{"compound": "GaCuY₂", "space_group": "P2₁/m", "method": "r2SCAN", "mean Bader basin volume V_Bader of Y [Å3]": 17.8, "mean Bader basin volume V_Bader of Cu [Å3]": 25.6, "mean Bader basin volume V_Bader of Ga [Å3]": 30.1}
{"compound": "NpGaAcO₆", "space_group": "P312", "method": "r2SCAN", "cell volume per atom [Å³ per atom]": 15.0}